Computed values

At the r²SCAN shifted to the HSE06 gap level, Lu2PdO4 (Cmce, no. 64) shows a refractive index at 589 nm (along a) of 2.08, a refractive index at 589 nm (along b) of 2.66 and a refractive index at 589 nm (along c) of 2.66.
According to r²SCAN+U shifted to the HSE06 gap, KWF5 (C2/c) has a refractive index at 589 nm (along c) of 1.45, a refractive index at 589 nm (along b) of 1.48 and a refractive index at 589 nm (perpendicular to the bc plane) of 1.49.
At the r²SCAN shifted to the HSE06 gap level, AgBS2 (P21) shows a refractive index at 589 nm (along a) of 2.44, a refractive index at 589 nm (along b) of 2.57 and a refractive index at 589 nm (perpendicular to the ab plane) of 2.81.
According to r²SCAN+rVV10 shifted to the HSE06 gap, C12H11FO4S (P-1, no. 2) has a refractive index at 589 nm (at 47° from b) of 1.57, a refractive index at 589 nm (at 27° from c) of 1.78 and a refractive index at 589 nm (at 24° from a) of 1.87.
At the r²SCAN+rVV10 shifted to the HSE06 gap level, Ra3TiS5 (I4/mcm, no. 140) shows a refractive index at 589 nm (across c) of 2.47 and a refractive index at 589 nm (along c) of 2.54.
According to r²SCAN+U shifted to the HSE06 gap, CsKWF6 (P-31c) has a refractive index at 589 nm (across c) of 1.46 and a refractive index at 589 nm (along c) of 1.45.
According to r²SCAN shifted to the HSE06 gap, Y2TeO6 (P21/c, no. 14) has a refractive index at 589 nm (at 11° from c) of 1.84, a refractive index at 589 nm (along b) of 1.88 and a refractive index at 589 nm (at 19° from a) of 1.89.
According to r²SCAN+rVV10 shifted to the HSE06 gap, KUBr6 (C2/m, no. 12) has a refractive index at 589 nm (at 33° from c) of 1.99, a refractive index at 589 nm (along b) of 2.00 and a refractive index at 589 nm (at 47° from a) of 2.02.
At the r²SCAN shifted to the HSE06 gap level, EuHf(AsO4)2 (C2, no. 5) shows a refractive index at 589 nm (along a) of 1.92, a refractive index at 589 nm (along b) of 2.03 and a refractive index at 589 nm (along c) of 2.11.
At the r²SCAN+rVV10 shifted to the HSE06 gap level, Rb2AgAuCl6 (I4/mmm, no. 139) shows a refractive index at 589 nm (across c) of 1.11 and a refractive index at 589 nm (along c) of 2.26.
According to r²SCAN shifted to the HSE06 gap, Ca3SiH2 (Cmcm, no. 63) has a refractive index at 589 nm (along a) of 4.57, a refractive index at 589 nm (along b) of 5.31 and a refractive index at 589 nm (along c) of 4.12.
At the r²SCAN shifted to the HSE06 gap level, LiCuUS4 (Imm2) shows a refractive index at 589 nm (along a) of 2.76, a refractive index at 589 nm (along b) of 3.21 and a refractive index at 589 nm (along c) of 3.21.
According to r²SCAN+rVV10 shifted to the HSE06 gap, Cs2US2F2 (C2/m, no. 12) has a refractive index at 589 nm (at 13° from a) of 1.76, a refractive index at 589 nm (at 16° from c) of 1.91 and a refractive index at 589 nm (along b) of 2.08.
According to r²SCAN+rVV10 shifted to the HSE06 gap, C6H15ClN4O2 (P1, no. 1) has a refractive index at 589 nm (at 31° from b) of 1.59, a refractive index at 589 nm (nearly perpendicular to the ab plane) of 1.66 and a refractive index at 589 nm (at 30° from a) of 1.69.
At the r²SCAN+rVV10 shifted to the HSE06 gap level, CaAg2SnBr6 (R-3, no. 148) shows a refractive index at 589 nm (across c) of 2.19 and a refractive index at 589 nm (along c) of 2.23.
At the r²SCAN shifted to the HSE06 gap level, BaPdO3 (C2/m, no. 12) shows a refractive index at 589 nm (perpendicular to the bc plane) of 2.32, a refractive index at 589 nm (along b) of 2.33 and a refractive index at 589 nm (along c) of 2.66.
At the r²SCAN shifted to the HSE06 gap level, PbPdTeO6 (P-31c, no. 163) shows a refractive index at 589 nm (across c) of 2.66 and a refractive index at 589 nm (along c) of 2.52.
At the r²SCAN+rVV10 shifted to the HSE06 gap level, RaCd2P2 (P-3m1, no. 164) shows a refractive index at 589 nm (across c) of 3.84 and a refractive index at 589 nm (along c) of 3.74.
According to r²SCAN+rVV10 shifted to the HSE06 gap, In2TeSe2 (I41md, no. 109) has a refractive index at 589 nm (across c) of 2.78 and a refractive index at 589 nm (along c) of 2.76.
According to r²SCAN shifted to the HSE06 gap, TlBa2NpO6 (C2/m, no. 12) has a refractive index at 589 nm (nearly perpendicular to the bc plane) of 2.27, a refractive index at 589 nm (along b) of 2.28 and a refractive index at 589 nm (at 3° from c) of 2.32.
At the r²SCAN+rVV10 shifted to the HSE06 gap level, C9H13NO3 (P21, no. 4) shows a refractive index at 589 nm (along b) of 1.63, a refractive index at 589 nm (along a) of 1.72 and a refractive index at 589 nm (perpendicular to the ab plane) of 1.87.
According to r²SCAN shifted to the HSE06 gap, Am3O4Br (Cmcm, no. 63) has a refractive index at 589 nm (along a) of 2.57, a refractive index at 589 nm (along b) of 2.57 and a refractive index at 589 nm (along c) of 2.81.
At the r²SCAN+rVV10 shifted to the HSE06 gap level, InGa2UCl8 (P2/m, no. 10) shows a refractive index at 589 nm (at 26° from a) of 1.78, a refractive index at 589 nm (at 31° from c) of 1.98 and a refractive index at 589 nm (along b) of 2.16.
At the r²SCAN+rVV10 shifted to the HSE06 gap level, C10H8Hg2N6S4 (C2/c, no. 15) shows a refractive index at 589 nm (at 12° from a) of 1.89, a refractive index at 589 nm (along b) of 2.00 and a refractive index at 589 nm (at 37° from c) of 2.08.